DFT results

Compound  Symmetry  Case  Functional  Directional harmonic mean hole mass ⟨1/m$_{h}$*⟩⁻¹ [m_e]
Hg$_{3}$Mg$_{3}$Se$_{5}$S  Cm, no. 8  (001) biaxial strain, ε = +1.5%  GLLB-SC  0.280
TlYS2  R-3m  on the lattice of KYS2  rVV10  0.320